Simulation summary

Calculations on YPSe2S2 in P-1 (600 K) with r2SCAN+rVV10 yield a lattice thermal conductivity of 1.1 W/(m K), an isotopically pure lattice thermal conductivity of 1.1 W/(m K), a lattice thermal conductivity in 100 nm grains of 0.90 W/(m K), a lattice thermal diffusivity of 0.67 mm²/s, an isochoric heat capacity of 1.61 MJ/(m³ K) and a heat capacity weighted anharmonic linewidth percent of frequency of 3.4.

Calculations on a dilute Ba impurity in Pt8Ti in I4/mmm with r²SCAN (remark: it replaces Ti; with a chemical potential of -4.39 eV for the replaced atom) yield a heat of solution from its element of 1.43 eV.

Calculations on CeOs2B2 in Fddd with r²SCAN (remark: metallic, and in good metals electrons carry most of the heat) yield a longitudinal sound speed of 4.56 km/s, a transverse sound speed of 2.20 km/s, a mean sound speed of 2.47 km/s, a Debye temperature of 299 K and a minimum lattice thermal conductivity of 0.82 W/(m K).

Calculations on amorphous Ge42Ga19Ag5Se34 with r2SCAN with HSE06's shift (remark: a learned potential made the glass) yield a refractive index at 1550 nm of 4.312.

With r2SCAN shifted to the HSE06 gap with spin–orbit coupling, we obtain for BeCdTe2 in Pna21 a refractive index at 589 nm (along a) of 2.84, a refractive index at 589 nm (along b) of 2.92 and a refractive index at 589 nm (along c) of 2.92.

Calculations on alpha-Y2Si2O7 with Boltzmann equation in r2SCAN yield a share of the lattice thermal conductivity that is tunnelling between modes at 300 K by the Boltzmann equation in r2SCAN of 27.30 % and a mean width of the phonons, as a share of their frequency, at 300 K by the Boltzmann equation in r2SCAN of 2.16 %.

With r²SCAN, we obtain for Tb2Co2I in P63/mmc a rms displacement at 298 K (Tb, c) of 0.085 Å, a rms displacement at 298 K (Tb, perpendicular to c) of 0.096 Å, a rms displacement at 298 K (Co, c) of 0.120 Å, a rms displacement at 298 K (Co, perpendicular to c) of 0.080 Å, a rms displacement at 298 K (I, c) of 0.103 Å and a rms displacement at 298 K (I, perpendicular to c) of 0.104 Å.

With r²SCAN, we obtain for CuPd3Ca2Sb4 in P-4m2 an absorption of a small sphere in water (400 to 700 nm) of 23 μm²/μm³ and an absorption of a small sphere in water (700 to 1350 nm) of 7.3 μm²/μm³.

Calculations on Li5PSe in P4/mmm with HSE06 (remark: doubtful) yield a hole mass (harmonic mean over directions) of 0.443 m_e.

With r²SCAN, we obtain for LaMnB4 in Pbam a largest spin moment within a sphere of 2.70 μB and a best other order less best altermagnet of -6.1 meV per magnetic atom.

Calculations on Zn4Pt2LaCa in Amm2 with r²SCAN yield a width of hyperbolic range of 0.00 eV and a mean interband ε2 from 800 to 2500 nm of 39.

Calculations on Al2Ga3ScN6 in P-4m2 with PET-OMAD-S (machine-learned potential) yield a volume of 11.5 Å³/atom.

With PBEsol, we obtain for CdMgRb2F6 in Fm-3m (+0.75% biaxial strain parallel to (001)) a static dielectric constant of 8.5.

Calculations on Pd8HfMg2 in C2/m with r²SCAN yield a reflectance (450 nm) of 56 %, a reflectance (550 nm) of 56 %, a reflectance (633 nm) of 57 % and a reflectance (650 nm) of 57 %.

Calculations on WNb2O8 in Cm with MACE-MPA-0 (machine-learned potential) yield a lowest optical phonon at the zone centre (negative if imaginary) of 13.48 cm⁻¹.

With PBEsol+DMFT at 600 K with a fixed double counting, paramagnetic, we obtain for Fe6Ga in C2/m (double counting: fixed, bands: pbesol, kelvin: 600) a paramagnet's gap by DMFT of 0.0 eV, a paramagnet's largest lasting local moment along one axis by DMFT of 1.94 μB and a largest instantaneous local moment along one axis by DMFT of 2.42 μB.

With r2SCAN with HSE06 band edges, we obtain for Sb on Ba's site in BaSb2B2O7 in R32 (in the growth that favours it most) (remark: further charges may be stable) a formation energy with Fermi level at valence band top (charge 0) of 2.59 eV.

Calculations on ULa2LiS6 in P21/c with r²SCAN yield a volume of 23.7 Å³/atom.

With r2SCAN and r2SCAN+rVV10, we obtain for Ca2Ba2SbAsO in I4mm (remark: signs depend on the cell's orientation) an electrons' part of the Pockels coefficient (r13) of 0.85 pm/V, an electrons' part of the Pockels coefficient (r33) of -0.20 pm/V and an electrons' part of the Pockels coefficient (r51) of 1.05 pm/V.

With r²SCAN, we obtain for Al2Fe5V in I4/mmm a mean interband ε2 from 800 to 2500 nm of 36.

Calculations on Pt2LaB in P6222 with r²SCAN yield an interband ε2 (0.5 eV) of 32, an interband ε2 (0.75 eV) of 37, an interband ε2 (1 eV) of 34, an interband ε2 (1.25 eV) of 30, an interband ε2 (1.5 eV) of 23 and an interband ε2 (2 eV) of 14.

With r²SCAN, we obtain for ordered Ta0.25Nb0.75Cr2 in P3m1 a formation energy of 0.14 eV/atom.

Calculations on SnAsO4F in Pnma with r²SCAN yield a formation energy of -1.72 eV/atom.

Calculations on Ag8Si in I4/mmm with r²SCAN yield a states at the Fermi level of 0.27 per eV per atom.

Calculations on H_i in W2BaTeO9 in P21 with r2SCAN with HSE06 band edges yield a zero phonon line (hole capture at charge 0) of 3.40 eV, a relaxation energy (hole capture at charge 0) of 1.33 eV, a mean phonon energy (hole capture at charge 0) of 47 meV, a lower bound on the Huang Rhys factor (hole capture at charge 0) of 28.2, a classical barrier to nonradiative capture (hole capture at charge 0) of 0.80 eV and an emission peak if radiative (hole capture at charge 0) of 2.07 eV.

Calculations on Ni2RhTi in I4/mmm (external pressure of 4.5 GPa) with TPSS yield a net magnetic moment of 0.21 μB/atom.

With r2SCAN+rVV10, we obtain for Nb2HfTe4Se2 in P3m1 an electrons per atom (filled shells, Hf 5d) of 2.7, an electrons per atom (filled shells, Nb 4d) of 4.3, a band centre from the Fermi level (filled shells, Nb 4d) of -2.28 eV, an electrons per atom (filled shells, Te 5s) of 1.8, a band centre from the Fermi level (filled shells, Te 5s) of -11.02 eV and an electrons per atom (filled shells, Te 5p) of 4.2.

With PBEsol, we obtain for Hf2In2O7 in C2/m a lowest optical phonon at the zone centre (negative if imaginary) of 26.74 cm⁻¹.

Calculations on Zr3Al3C5(0001)/SrZnO2(001) with r2SCAN+rVV10 yield a shortest distance across of 1.78 Å and an interface dipole of -0.601 eV.

Calculations on MgRb2CsBr5 in Immm with r2SCAN+D3(BJ)-ATM yield a volume of 36.6 Å³/atom.

With r²SCAN, we obtain for In2HfTeO8 in Cmmm an electronic permittivity of 4.19, an ionic permittivity of 15.3, a refractive index of 2.05, a birefringence of 0.164, a reflectance below the gap of 0.118 and an electronic polarisability of 18.5 Å³ per formula unit.

Calculations on AcH2(111)/CaAgAs(10-10) with r2SCAN+rVV10 yield a shortest distance across of 2.53 Å and an interface dipole of -1.69 eV.